Simulation summary

Q: What does r2SCAN give for hexagonal HfN in P63/mmc, no. 194?
A: The volume of the conventional unit cell is 93.04 Å³, the number of atoms in the cell is 8 and the volume per atom is 11.63 Å³.

Q: What does SCAN+rVV10 give for wurtz-stannite MgCu2SiS4?
A: The volume of the conventional unit cell (16 atoms) is 293.0 Å³ and the volume per atom is 18.31 Å³.

Q: What does SevenNet-l3i5 (machine-learned potential) give for orthorhombic LaNiGe2 in Cmcm, no. 63?
A: The cell volume V (16 atoms) is 314.1 Å³.

Task: estimate the PBEsol result for orthorhombic InGaSbBi in I212121, no. 24.
Answer: unit cell volume 526.3 Å³ and number of formula units Z 4